Simulation summary

| Crystal | Space group | Functional | Result |
|---|---|---|---|
| MnZnF4 | P21212 | hybrid DFT (HSE06) | unit cell volume 147.8 Å³; number of atoms in the cell 12 |
| Ni2AuCuSn4 | P-3m1 | MACE-MPA-0 (machine-learned potential) | unit cell volume 154.9 Å³; number of atoms in the cell 8 |
| BeAg2SnTe4 | I-42m | PET-OMat-S (machine-learned potential) | unit cell volume 496.2 Å³; number of formula units Z 2 |
| MgZr6Bi2 | P-62m | DFT-PBEsol | unit cell volume 205.0 Å³; number of atoms in the cell 9 |
| Zn2CdGe3As6 | C2 | DFT (r2SCAN) | unit cell volume (24 atoms) 563.0 Å³ |
| BaAg2S2 | P-3m1 | DFT (r2SCAN) | unit cell volume (5 atoms) 120.6 Å³ |
| Ba4AsSe2I | P2/m | hybrid DFT (HSE06) | unit cell volume (Z = 1) 310.8 Å³; volume per atom 38.85 Å³ |
| YAlIrO6 | P-31c | DFT (r2SCAN) | unit cell volume 211.5 Å³; number of formula units Z 2 |
| SnSiO4 | P4122 | OFR2 | unit cell volume 530.5 Å³; number of formula units Z 4 |
| IrCu | P4/nmm | DFT-PBEsol | unit cell volume (4 atoms) 51.36 Å³; volume per atom 12.84 Å³ |
| m-GaTe | - | MACE-MPA-0+D3(BJ) (machine-learned potential) | unit cell volume 702.3 Å³; number of atoms in the cell 24 |
| Ag2ClBr | Amm2 | PET-MAD-S 1.6 (machine-learned potential) | unit cell volume 177.3 Å³; number of formula units Z 2; volume per atom 22.16 Å³ |